CuIr (space group P4/mmm) / GGA-PBEsol / electron-phonon resistivity at 300 K 14 μΩ·cm